Calculated properties

Task: estimate the r2SCAN result for Ca<sub>2</sub>Ga<sub>4</sub>PdZn<sub>3</sub> (P-4m2).
Answer: lightness in the CIE L*a*b* color space 85, a* value 4, b* 14 and CIELAB chroma 14

Task: estimate the r²SCAN with HSE06 band edges result for N on S's site in Sc2SeS2 (Immm).
Answer: no. of unpaired e⁻ (charge +2) 1, no. of unpaired e⁻ (charge +1) 0.00, no. of unpaired e⁻ (charge 0) 1 and no. of unpaired e⁻ (charge -1) 0.00

Task: estimate the r2SCAN result for a (001)-oriented surface of AuBa (Pnma) (AuBa-terminated, with AuBa beneath).
Answer: tensile surface stress τ averaged over in-plane directions 0.5 N/m

Q: What does HSE06 give for BiMnRu<sub>2</sub> (Fm-3m) (in the unit cell of MnRu<sub>2</sub>Sb)?
A: The net magnetization is 1.07 μB/atom.